Al7Cu16Er6 (Fm-3m) by r2SCAN => unscreened plasma frequency 2.3 eV, rms electron speed at EF 0.29 ×10⁶ m/s, density of states at the Fermi level for both spins 0.39 per eV per atom, electron-phonon coupling strength 0.29, electron–phonon transport coupling constant λtr 0.29, phonon energy ħω where cumulative λtr(ω) reaches λtr/2 14 meV
Al7Au3Pr (R-3c) by r2SCAN => unscreened plasma frequency 3.6 eV, rms electron speed at EF 0.72 ×10⁶ m/s, electron–phonon coupling-weighted log-average phonon energy ħω_log 19 meV, Allen–Dynes root-mean-square phonon frequency ω2 25 meV, product λ⟨ω²⟩ of electron-phonon coupling strength and mean-square phonon energy 120 meV², λ-weighted median phonon energy 19 meV
CaIn2Ni (Cmcm) by r2SCAN => unscreened plasma frequency 4.6 eV, rms electron speed at EF 0.62 ×10⁶ m/s, density of states at the Fermi level for both spins 0.46 per eV per atom, electron-phonon coupling strength 0.28, electron–phonon transport coupling constant λtr 0.27, phonon energy ħω where cumulative λtr(ω) reaches λtr/2 13 meV
Ba3MnN3 (P63/m) by PBEsol => Drude plasma frequency for carriers of each spin separately 1.1 eV, N(EF) per spin 0.16 per eV per atom, λep in each spin channel 0.49, λtr (each spin) 0.57
Ti6ON2 (P-31m) by r2SCAN => plasma frequency along the a axis 2.7 eV, ωp (E ∥ c) 3.7 eV
TbCu4Al8 (I4/mmm) by r2SCAN => plasma frequency along the a axis 4.5 eV, ωp (E ∥ c) 4.7 eV
As2PSSc4 (P2/m) by r2SCAN => unscreened plasma frequency 4.0 eV, rms electron speed at EF 0.71 ×10⁶ m/s, density of states at the Fermi level for both spins 0.23 per eV per atom, electron-phonon coupling strength 0.18, electron–phonon transport coupling constant λtr 0.23, phonon energy ħω where cumulative λtr(ω) reaches λtr/2 29 meV
MgNi2Sn (Fm-3m) by r2SCAN => unscreened plasma frequency 6.5 eV, rms electron speed at EF 0.70 ×10⁶ m/s, density of states at the Fermi level for both spins 0.47 per eV per atom, electron-phonon coupling strength 0.33, electron–phonon transport coupling constant λtr 0.37, phonon energy ħω where cumulative λtr(ω) reaches λtr/2 13 meV